Simulation summary

When a (121)-oriented orthorhombic HoCrO3 surface is calculated with r2SCAN (remark: 4f levels left out), the surface ionization energy is 4.99 eV. We ran HSE06 on a (100)-oriented YCrWO6 surface (Pna21) (top layer half a layer of O, then half a layer of O, WO, Cr, O, Y, 2 O, 2 O, Y, O, Cr, WO, 2 O, 2 O and WO, from the bulk band edges) and found that its surface ionization energy is 8.42 eV. We ran HSE06 on a (110)-oriented NaAuO2 surface (Cmcm) (top layer Na, then 2 O, from the bulk band edges) and found that its surface ionization energy is 5.68 eV. When a (100)-oriented AgOCN surface (P21/m) (top layer O, then C, from the bulk band edges) is calculated with r2SCAN+rVV10, the surface ionization energy is 6.33 eV. When a (001)-oriented BaSm2PtO5 surface (P4/mbm) (top layer half a layer of O, then Sm2O, from the bulk band edges) is calculated with r2SCAN (remark: 4f levels left out), the surface ionization energy is 5.54 eV. When a (110)-oriented HfOS surface (P213) (top layer S, then HfOS, from the bulk band edges) is calculated with HSE06, the surface ionization energy is 7.18 eV. We ran HSE06 on a (100)-oriented BaSnO2 surface (P21/c) (top layer Sn, then O, from the bulk band edges) and found that its surface ionization energy is 4.52 eV. When a (011)-oriented Ga2OF4 surface (P-1) is calculated with r2SCAN+rVV10, the surface ionization energy is 9.58 eV. When the (001) surface plane of monoclinic ErO(OH) (top layer O, then H, from the bulk band edges) is calculated with r2SCAN (remark: 4f levels left out), the surface ionization energy is 4.82 eV. We ran r2SCAN+U on a (11-1)-oriented ZnNiP4O12 surface (C2/c) (top layer O (out of PO), then P, O, O (out of ZnO), half a layer of O and 2 O, from the bulk band edges) and found that its surface ionization energy is 9.66 eV. When a (001)-oriented Cs3InP2 surface (P-1) (top layer Cs, then Cs and P, from the bulk band edges) is calculated with HSE06, the surface ionization energy is 2.11 eV. We ran r2SCAN+rVV10 on the (100) surface of K2TeSe3 (P21/c) and found that its surface ionization energy is 5.36 eV. When the (210) surface plane of sillimanite (Al2SiO5) (Pnma) (top layer half a layer of AlO, then half a layer of O, half a layer of O, half a layer of SiO2, half a layer of Al, half a layer of SiO2, half a layer of O, half a layer of O, AlO, Al, half a layer of AlO and O, from the bulk band edges) is calculated with HSE06, the surface ionization energy is 8.85 eV. We ran r2SCAN on the (010) surface of CaB5O7F3 (Cmc21) and found that its surface ionization energy is 8.88 eV. When a (010)-oriented SrNb8O14 surface (Pbam) (top layer half a layer of O, then O, from the bulk band edges) is calculated with HSE06, the surface ionization energy is 6.19 eV. When a (103)-oriented KMgP surface (P4/nmm) (top layer KP, then Mg, from the bulk band edges) is calculated with r2SCAN, the surface ionization energy is 3.35 eV.